{"formula": "gadolinium nickelate", "sg": "R-3c", "xc": "GGA-PBEsol", "volume of the unit cell (hexagonal axes, 30 atoms) [Å³]": 310.8}
{"formula": "NiCo6Ti5", "sg": "Immm", "xc": "PET-MAD-S 1.6 (machine-learned potential)", "unit cell volume (24 atoms) [Å³]": 295.5, "volume per atom [Å³]": 12.31}
{"formula": "CsCl-type LuAu", "xc": "GGA-PBEsol", "conventional cell volume [Å³]": 42.13, "number of formula units Z": 1}
{"formula": "WSe7F48", "sg": "R-3", "xc": "HSE06+D3", "unit-cell volume (hexagonal axes) [Å³]": 2473, "number of formula units Z": 3}
{"formula": "α-PdCl2", "sg": "Pnnm", "xc": "r²SCAN+rVV10", "unit cell volume [Å³]": 134.6, "number of formula units Z": 2}
{"formula": "ordered Sn0.75Ge0.25", "sg": "P-4m2", "xc": "GGA-PBEsol", "conventional cell volume [Å³]": 126.9, "number of atoms in the cell": 4, "volume per atom [Å³]": 31.73}
{"formula": "tantalum arsenide", "sg": "P-62m", "xc": "r²SCAN", "cell volume V [Å³]": 119.7, "number of formula units Z": 3}
{"formula": "Zr3Ga2", "sg": "P4/mbm", "xc": "GGA-PBEsol", "volume of the unit cell [Å³]": 193.6, "number of atoms in the cell": 10}
{"formula": "Li2AgBi", "sg": "Cmcm", "xc": "r²SCAN", "unit-cell volume [Å³]": 348.9, "number of formula units Z": 4}
{"formula": "SnSr2Ge", "sg": "Amm2", "xc": "r²SCAN", "unit cell volume [Å³]": 255.0, "number of formula units Z": 2, "volume per atom [Å³]": 31.88}
{"formula": "CrThSe3", "sg": "Cmcm", "xc": "SevenNet-l3i5 (machine-learned potential)", "unit cell volume [Å³]": 467.3, "number of atoms in the cell": 20, "volume per atom [Å³]": 23.36}
{"formula": "AlLiSiO4", "sg": "I-4", "xc": "SCAN+rVV10", "unit cell volume [Å³]": 158.4, "number of atoms in the cell": 14}
{"formula": "Ni2HfGa", "sg": "Fm-3m", "xc": "HSE06+D3", "conventional cell volume (16 atoms) [Å³]": 211.2}
{"formula": "antifluorite magnesium silicide", "xc": "RPBE", "unit cell volume [Å³]": 264.5, "number of atoms in the cell": 12}
{"formula": "AlB2-type hafnium diboride", "xc": "r²SCAN", "volume of the conventional unit cell (3 atoms) [Å³]": 29.64, "volume per atom [Å³]": 9.880}
{"formula": "AlCuTeSe", "sg": "Pnma", "xc": "GGA-PBE", "unit cell volume [Å³]": 451.8, "number of formula units Z": 4, "volume per atom [Å³]": 28.24}
{"formula": "AlScAgLiSe4", "sg": "I-4", "xc": "BEEF-vdW", "conventional cell volume [Å³]": 420.4, "number of formula units Z": 2}
{"formula": "MoTa5C6", "sg": "C2/m", "xc": "GGA-PBEsol", "conventional cell volume [Å³]": 259.5, "number of atoms in the cell": 24}
{"formula": "Cd3ZnSe2Te2", "sg": "Amm2", "xc": "PET-MAD-S 1.6 (machine-learned potential)", "unit-cell volume (16 atoms) [Å³]": 484.4}
{"formula": "Mg2SnRb2Te4", "sg": "C2/m", "xc": "GGA-PBEsol", "volume of the conventional unit cell (18 atoms) [Å³]": 631.6, "volume per atom [Å³]": 35.09}
{"formula": "SnThCs2S4", "sg": "P2/m", "xc": "GGA-PBEsol", "unit cell volume (8 atoms) [Å³]": 243.8}
{"formula": "lanthanum hexaboride", "sg": "Pm-3m", "xc": "PET-OMAD-S (machine-learned potential)", "unit cell volume [Å³]": 72.27, "number of formula units Z": 1}
{"formula": "tantalum nitride", "sg": "P63/mmc", "xc": "r²SCAN+SOC", "cell volume [Å³]": 42.34, "number of atoms in the cell": 4}
{"formula": "In2PBr", "sg": "R3m", "xc": "PBEsol+D3", "cell volume (hexagonal axes, Z = 3) [Å³]": 363.0}